Computed values

formula; space group; method; result
CoPtGa2O6; C2/c; r2SCAN+U; "unit cell volume 443.2 Å³; number of atoms in the cell 40"
CuSnS3; R-3; rev-vdW-DF2; "unit cell volume (hexagonal axes, Z = 6) 629.0 Å³; volume per atom 20.97 Å³"
In3Ga2AsSb4; R3m; DFT-PBEsol; "unit cell volume (hexagonal axes) 927.0 Å³; number of atoms in the cell 30"
Cd5(SH)S4Cl; Pm; HSE06+D3; unit cell volume (12 atoms) 282.7 Å³
W2MoCrN4; Cm; PET-OMat-S (machine-learned potential); "unit cell volume (Z = 2) 155.3 Å³; volume per atom 9.704 Å³"
BiSb3Se3; R-3m; optPBE-vdW; unit cell volume (hexagonal axes, Z = 6) 1283 Å³
Pt3Co; Pm-3m; EAM (force field); "unit cell volume 55.80 Å³; number of formula units Z 1"
In2Ca2AsSb; P4mm; DFT-PBEsol; unit cell volume (6 atoms) 168.7 Å³
MgO; P63mc; SevenNet-l3i5 (machine-learned potential); unit cell volume (Z = 6) 147.6 Å³
Y3MgN; Imma; DFT (r2SCAN); "unit cell volume 463.6 Å³; number of atoms in the cell 20"
Mn4SnTe5; I4/mmm; r2SCAN+rVV10; unit cell volume (20 atoms) 595.8 Å³
Pt7Zn2; P-31m; PET-OMAD-S (machine-learned potential); unit cell volume (9 atoms) 131.5 Å³
BaCuO2; Cmcm; r2SCAN+U; "unit cell volume 263.8 Å³; number of formula units Z 4; volume per atom 16.49 Å³"
wurtzite CdS; P63mc; hybrid DFT (HSE06); "unit cell volume 102.5 Å³; number of formula units Z 2"
V4InZnC2; P-6m2; hybrid DFT (HSE06); "unit cell volume 98.93 Å³; number of formula units Z 1; volume per atom 12.37 Å³"
Nb5Pt3O; P6_3/mcm; DFT (r2SCAN); unit cell volume (Z = 2) 278.8 Å³
YAl4N5; Immm; MACE-MPA-0+D3(BJ) (machine-learned potential); "unit cell volume 193.9 Å³; number of formula units Z 2"
CaZn2N2; P-3m1; hybrid DFT (HSE06); unit cell volume (Z = 1) 61.65 Å³
HgIn; R-3m; DFT (r2SCAN); unit cell volume (hexagonal axes, 6 atoms) 154.6 Å³
BaSBr; Immm; DFT (r2SCAN); "unit cell volume 426.2 Å³; number of formula units Z 4"
Ho9V4Ge; P63/mmc; DFT-PBE; "unit cell volume 703.1 Å³; number of formula units Z 2"
CsKMg2SbAs; Imm2; DFT-PBEsol; "unit cell volume 756.3 Å³; number of formula units Z 4"
NiCuAl; P-3m1; DFT (r2SCAN); "unit cell volume 70.38 Å³; number of atoms in the cell 6"
Mg4Rh5In; P4/mmm; DFT (r2SCAN); unit cell volume (10 atoms) 151.1 Å³
Cu2InSb; Pmn21; DFT-PBE; "unit cell volume 151.6 Å³; number of atoms in the cell 8"
C10H5ClO3; P-1; r2SCAN+rVV10; unit cell volume (38 atoms) 398.6 Å³
CrPtPdNi; P2/m; DFT-PBEsol; "unit cell volume 53.19 Å³; number of atoms in the cell 4"
Zr8Pt2AgAu; I4/mmm; SOGGA; "unit cell volume 476.5 Å³; number of atoms in the cell 24"
Mn2Ni3Ga; P6_3/mmc; DFT (r2SCAN); "unit cell volume 150.0 Å³; number of atoms in the cell 12"
Mg2Pt; I4/mcm; r2SCAN+rVV10; "unit cell volume (Z = 4) 222.5 Å³; volume per atom 18.54 Å³"
FeAl2(PO4)3; R-3c; r2SCAN+U; unit cell volume (hexagonal axes, 108 atoms) 1193 Å³
InAl2PAs2; Immm; r2SCAN+SOC; "unit cell volume 228.2 Å³; number of atoms in the cell 12"